Computed values

When hexagonal InN(112̄0) on orthorhombic BiInO₃(110) is calculated with r2SCAN+rVV10, the work of separation is 1.27 J/m², the shortest distance across is 2.09 Å and the interface dipole is -0.0412 eV.
We ran r2SCAN on TiPd4 (I4/m) and found that its formation energy is -0.5 eV per atom.
Experimentally, Na2MoO4 (Fd-3m) has a formation enthalpy of -2.28 eV/atom (298 K). When Na2MoO4 (Fd-3m) is calculated with PBE+D3, the formation energy is -2.1 eV per atom.
We ran r2SCAN on hexagonal Lu₆MoSb₂ (P6̄2m, no. 189) and found that its magnetic moment is 0.0 μB per atom.
We ran r2SCAN on orthorhombic Ti₃W₂O₁₂ (Pbcn, no. 60) and found that its mean Bader charge (Ti) is 2.30 e, its mean Bader charge (W) is 3.25 e and its mean Bader charge (O) is -1.12 e.
When monoclinic ScNbTe₅ (P2₁/m, no. 11) is calculated with r2SCAN+rVV10, the magnetic moment is 0.0 μB per atom.
When FrNa2NbS4 (I-42m) is calculated with r2SCAN+rVV10 shifted to the HSE06 gap, the refractive index at long wavelengths is 2.09, the electronic permittivity is 4.38, the refractive index at 589 nm is 2.22, the birefringence at long wavelengths is 0.002, the birefringence at 589 nm is 0.004 and the Abbe number is 11.
When P at the S position in rhombohedral AgBS₂ (R3c, no. 161) (at (0.13, 0.02, 0.12) on the 18b Wyckoff position) is calculated with r2SCAN with HSE06 band edges (remark: further charges may be stable), the unpaired electrons (charge 0) is 1 and the unpaired electrons (charge -1) is 0.00.
We ran r2SCAN on tetragonal Mg₄Au₃Ga (P4/mmm, no. 123) and found that its plasma frequency is 8.26 eV, its rms Fermi velocity is 12.9 ×10⁵ m/s, its resistivity times mean free path is 9.61 ×10⁻¹⁶ Ω m², its lowest plasma frequency is 7.97 eV, its highest plasma frequency is 8.40 eV and its resistivity times mean free path along best axis is 9.28 ×10⁻¹⁶ Ω m².
We ran r2SCAN+rVV10 on orthorhombic MgHg₂S₃ (Cmc2₁, no. 36) (remark: without LO-TO splitting) and found that its highest zone-center phonon is 357 cm⁻¹.
When hexagonal Mg₂ZnBN₃ (P6₃/mmc, no. 194) (600 K) is calculated with r2SCAN, the median free path (heat carriers) is 16 nm, the median speed (heat carriers) is 3.5 km/s and the median lifetime (heat carriers) is 4.8 ps.
We ran r2SCAN on Au8Al2Sn (C2/m) and found that its interband ε2 (3 eV) is 7.9 and its interband ε2 (5 eV) is 4.7.
When a Cu interstitial defect in rhombohedral Mg₃Sc₆Zr₂Te₁₄Se₂ (R3m, no. 160) is calculated with r2SCAN+rVV10 (remark: in a cell of 27 atoms, may include the filling of a band), the binding energy of one added Cu atom is -0.23 eV.
When N at the Se position in tetragonal MgBeSe₂ (I4̄2d, no. 122) is calculated with r2SCAN with HSE06 band edges (remark: further charges may be stable), the unpaired electrons (charge 0) is 1 and the unpaired electrons (charge -1) is 0.00.
We ran r2SCAN+SOC on monoclinic Cd₂Sn₂SbAs₃ (C2, no. 5) (remark: The undoped crystal's own electrons and holes change the coefficient by 10 μV/K or more up to 10¹⁹ per cm³ at 300 K, up to 10¹⁹ at 600 K and up to 10²⁰ at 900 K, and the second set's often at heavier doping and lower temperature too. Those values, of which some even have their sign reversed, hang on the gap, and on giving electrons and holes the same relaxation time. r2SCAN usually makes a gap too narrow. HSE06 gives these bands a gap of 0.11 eV) and found that its undoped conductivity over relaxation time (best conducting, 300 K) is 0.55 ×10¹⁸ per Ω m s, its undoped conductivity over relaxation time (best conducting, 600 K) is 1.5 ×10¹⁸ per Ω m s, its undoped conductivity over relaxation time (best conducting, 900 K) is 2.7 ×10¹⁸ per Ω m s, its undoped conductivity over relaxation time (second, 300 K) is 0.35 ×10¹⁸ per Ω m s, its undoped conductivity over relaxation time (second, 600 K) is 1.1 ×10¹⁸ per Ω m s and its undoped conductivity over relaxation time (second, 900 K) is 2.1 ×10¹⁸ per Ω m s.
When TiAl3Cu (Cm) is calculated with GAM (remark: doubtful: it includes the strain energy of another functional's geometry), the formation energy is -0.2 eV per atom.
We ran r2SCAN with HSE06 band edges on Ho on Al's site in PKU-5 (Al4B6O15) (site 9b at 0.02 0.77 0.06) and found that its zero phonon line (electron capture at charge +1) is 6.53 eV, its relaxation energy (electron capture at charge +1) is 1.47 eV, its mean phonon energy (electron capture at charge +1) is 105 meV, its lower bound on the Huang Rhys factor (electron capture at charge +1) is 14.0, its classical barrier to nonradiative capture (electron capture at charge +1) is 4.37 eV and its emission peak if radiative (electron capture at charge +1) is 5.06 eV.
We ran r2SCAN on orthorhombic BaMg₂Zn (Cmcm, no. 63) and found that its shear modulus is 16.2 GPa, its Young's modulus is 40.3 GPa, its Poisson ratio is 0.25, its density is 3.52 g/cm³, its hydrostatic bulk modulus is 25.8 GPa and its universal anisotropy index is 1.4.
When Cr3Zn3C (Fd-3m) (double counting: fixed, bands: pbesol, kelvin: 600) is calculated with PBEsol+DMFT at 600 K with a fixed double counting, the magnetic ions' share of the states at the poorer edge of the gap by DMFT, taken as 0 if there is no gap or a wide band sets it is 0.00 %.
We ran r2SCAN on a (120)-oriented orthorhombic Cs₃AuSn₄ surface (Pmmn, no. 59) (remark: may be polar) and found that its surface energy is 0.2 J/m².
When Cd2PCl (I-42d) is calculated with r2SCAN+rVV10, the electron effective mass is 0.18 electron masses.
When hexagonal ErNi₂Al₃ (P6/mmm, no. 191) is calculated with r2SCAN, the formation energy is -0.7 eV per atom.
We ran r2SCAN on orthorhombic SrLa₄N₅ (Immm, no. 71) and found that its field gradient Vzz (Sr) is 4.94 ×10²¹ V/m², its field gradient's asymmetry (Sr) is 0.91, its quadrupole coupling size (Sr) is 36.4 MHz and its highest NQR line (Sr) is 5.64 MHz.
We ran rVV10 on rhombohedral In₂Ga₂S₃Se (R3m, no. 160) and found that its volume is 26 Å³ per atom.
When holes in Mg2(PO4)Cl (Pna21) is calculated with HSE06+SOC (remark: The holes are so heavy that they may hop rather than move in bands, which the calculation assumes), the highest power factor over relaxation time (300 K) is 3.5 ×10¹⁰ W/(m K² s), the highest power factor over relaxation time (600 K) is 4.6 ×10¹⁰ W/(m K² s) and the highest power factor over relaxation time (900 K) is 4.9 ×10¹⁰ W/(m K² s).
We ran r2SCAN+rVV10 on Ag2MnGeTe4 (I-42m) and found that its electron density of states mass is 0.15 m_e, its effective density of conduction states at 300 K is 1.4e+18 per cm³, its distance to the next conduction band of its spin is 0.90 eV, its hole mass is 0.79 m_e, its hole density of states mass is 1.7 m_e and its effective density of valence states at 300 K is 5.5e+19 per cm³.
We ran r2SCAN+U on α-MnMoO4-type CrVO₄ (C2/m, no. 12) (600 K) and found that its frequency below which heat is carried (50%) is 70 cm-1 and its frequency below which heat is carried (90%) is 266 cm-1.
When a sheet of Hf4ZrS4Se6 (Cm) (1 layer) is calculated with r2SCAN+D3(BJ), the cleavage energy is 0.3 J/m².
When orthorhombic ZnMn₂F₆ (Pnnm, no. 58) is calculated with r2SCAN+U, the shear modulus is 20.6 GPa, the Young's modulus is 55.2 GPa, the Poisson ratio is 0.34, the density is 4.00 g/cm³, the hydrostatic bulk modulus is 47.3 GPa and the universal anisotropy index is 1.9.
We ran r2SCAN on Heusler MgSnNi₂ and found that its formation energy is -0.2 eV per atom.
We ran r2SCAN on monoclinic Bi₂CuPtO₆ (P2₁/c, no. 14) and found that its log moment slope with log volume is 0.32 and its hydrostatic bulk modulus is 56.2 GPa.
When Mg6InGa (P4/mmm) is calculated with r2SCAN, the bulk modulus is 46 GPa.